Crystal	Space group	Method	Remark	K/G	Longitudinal sound velocity [km/s]	Transverse sound velocity [km/s]	Average sound velocity [km/s]	Characteristic Debye temperature Θ [K]	Lower limit of lattice thermal conductivity [W m⁻¹ K⁻¹]
Al2Zn15Sr2	R-3m, #166	r²SCAN	metallic, and in good metals electrons carry most of the heat	1.33	4.83	2.95	3.26	381	0.92
La5NaS8	I-4, #82	r²SCAN	-	1.94	4.85	2.68	2.99	309	0.68